r2SCAN+rVV10 with HSE06 band edges gives a S-on-In antisite in orthorhombic AsInS3 [Cmc2_1, #36] (in the growth that favours it most) (remark: further charges may be stable) a formation energy with the Fermi level at midgap of 1.09 eV.

r2SCAN with HSE06 band edges predicts that an interstitial Li atom in cristobalite-like boron orthophosphate (in the growth that favours it most) (remark: further charges may be stable) has a formation energy with the Fermi level at midgap of 0.82 eV.